Computed values

Ge1 Si7 (Pmm2) by GFN1-xTB (tight binding) → unit-cell volume (8 atoms) 178.2 Å³
AcFe2Ge2 (I4/mmm) by DFT (PBEsol) → unit-cell volume 176.6 Å³, number of atoms in the cell 10
silver iodide (Fm3̄m) by DFT (PBEsol) → unit-cell volume (Z = 4) 214.4 Å³
Mo1 Ti2 Zr1 (P4/mmm) by HSE06 hybrid DFT → unit-cell volume 72.14 Å³, number of atoms in the cell 4
MgZn3Te4 (P3m1) by PET-OMat-S (machine-learned potential) → unit-cell volume 246.3 Å³, number of formula units Z 1
BaSbO3 (C2/m) by HSE06 hybrid DFT → unit-cell volume 303.2 Å³, number of formula units Z 4
Ba1 Fe2 O3 Se1 (P3̄1m) by DFT (PBE) → unit-cell volume (Z = 2) 257.9 Å³
Al1 O6 Ta2 (P4₂/mnm) by r2SCAN meta-GGA → unit-cell volume 192.6 Å³, number of formula units Z 2
Sr2Zn3Sn6 (Cmcm) by HSEsol → unit-cell volume (44 atoms) 1104 Å³, volume per atom 25.08 Å³
Ca1 Ge1 Pd1 Zn1 (R3m) by rVV10 → unit-cell volume (hexagonal axes) 254.9 Å³, number of atoms in the cell 12
Ba1 O6 Sb1 Sc1 Sr1 (Cm) by r2SCAN meta-GGA → unit-cell volume (20 atoms) 270.0 Å³, volume per atom 13.50 Å³
vanadium tetrafluoride (Ima2) by r2SCAN+U → unit-cell volume (Z = 8) 717.2 Å³
Mo3 N6 V1 Zr2 (P312) by DFT-LDA → unit-cell volume 122.0 Å³, number of atoms in the cell 12
CaPd3B (Pm-3m) by r2SCAN meta-GGA → unit-cell volume 77.95 Å³, number of formula units Z 1
C1 Hf1 N1 Ta1 (P4/mmm) by r2SCAN meta-GGA → unit-cell volume (Z = 1) 45.48 Å³
Ba1 Bi2 Ga1 (C2/c) by r2SCAN+rVV10 → unit-cell volume (16 atoms) 521.0 Å³, volume per atom 32.56 Å³
Al1 Cu1 O6 Sn2 (Pmm2) by MACE-MPA-0 (machine-learned potential) → unit-cell volume 120.3 Å³, number of formula units Z 1
B1 thallium chloride by DFT (PBEsol) → unit-cell volume (8 atoms) 252.3 Å³
Mo5 Zr1 (Cmmm) by DFT (PBEsol) → unit-cell volume 192.9 Å³, number of atoms in the cell 12
As3 Be2 P1 Sn2 (C2) by HSE06 hybrid DFT → unit-cell volume 342.7 Å³, number of formula units Z 2
potassium hexafluorobromate (R3̄m) by SevenNet-l3i5+D3(BJ) (machine-learned potential) → unit-cell volume (hexagonal axes) 361.8 Å³, number of formula units Z 3
As1 Au1 Bi1 (P3m1) by HSE06 hybrid DFT → unit-cell volume 70.17 Å³, number of formula units Z 1, volume per atom 23.39 Å³
Mg1 Sb1 Zr1 (P4/nmm) by SevenNet-0 (machine-learned potential) → unit-cell volume 144.4 Å³, number of formula units Z 2
Ge1 Hf1 S8 Zr2 (C222) by MS1 → unit-cell volume 587.6 Å³, number of formula units Z 2, volume per atom 24.48 Å³